Computed values

ScAl₃C₃ (space group P6₃/mmc, hexagonal) was studied in DFT (r2SCAN), where its in-plane electron effective mass m*ab equals 0.32 m_e and its c-axis electron effective mass equals 0.81 m_e.